Simulation summary

Formula & Symmetry & Theory & Remark & Result \\
\hline
CaNH & R3m & vdW-DF3-opt2 & - & D_calc 2.75 g cm⁻³; energy above the lowest-energy combination of other phases 36 meV atom⁻¹ \\
amorphous Si89P11 oxide & - & r2SCAN+rVV10 & a learned potential made the glass & average O Born effective charge Z* -1.59 e; average P Born effective charge Z* 3.37 e; average Si Born effective charge Z* 3.23 e \\